Computed values

- BaCoTeO6 (P312, trigonal): r2SCAN+U density 5.38 g/cm³, energy above competing phases 3 meV/atom
- Ag2HfO3 (P6_3cm, hexagonal), without spin polarization: r²SCAN density 8.03 g/cm³, cohesive energy 5.38 eV/atom
- NiCu3 (Cmmm, orthorhombic): r²SCAN density 9.24 g/cm³, energy above competing phases 61 meV/atom, cohesive energy 4.02 eV/atom, states at Fermi level 0.45 per eV per atom
- WTaMoCo5 (Cm): GGA-PBEsol density 12.90 g/cm³, mean distance to the nearest neighbour 2.463 Å, lattice constant a 8.386 Å, lattice constant b 5.191 Å, lattice constant c 6.116 Å, β of the conventional cell 133.1 °
- amorphous 36.9Y2O3·19.7Ta2O5·36.1TiO2·7.4Sc2O3: r2SCAN+rVV10 (remark: a learned potential made the glass) density 5.79 g/cm³
- a-Ge27Sb33Te40: r2SCAN+rVV10 (remark: a learned potential made the glass) density 5.74 g/cm³
- silver orthoborate (R-3c, rhombohedral): r2SCAN+rVV10 density 6.85 g/cm³, energy above competing phases 2 meV/atom, cohesive energy 4.50 eV/atom
- amorphous Ta87La7Hf6 oxide: r2SCAN+rVV10 (remark: a learned potential made the glass) density 7.672 g/cm³, Young's modulus 89.298 GPa, mean coordination of the cations 5.832, mean bond length 2.019 Å, formation energy -3.118 eV/atom
- Rb2TiAs2O8 (Pnma, orthorhombic): r²SCAN density 3.44 g/cm³, energy above competing phases 42 meV/atom, cohesive energy 4.71 eV/atom
- amorphous 38.9Ta2O5·34.7WO3·26.4GeO2: r2SCAN+rVV10 (remark: a learned potential made the glass) density 6.37 g/cm³
- a-Ge20As28Te24Se28: r2SCAN+rVV10 (remark: a learned potential made the glass) density 4.808 g/cm³, Young's modulus 18.989 GPa, mean coordination 2.697, mean bond length 2.511 Å, formation energy -0.013 eV/atom
- Cu2AuInTiSe4 (P-42m, tetragonal): HSE density 5.784 g/cm³, mean distance to the nearest neighbour 2.508 Å, lattice constant a 6.059 Å, lattice constant c 6.276 Å, mean distance from the Au site to its 4 nearest neighbours 2.699 Å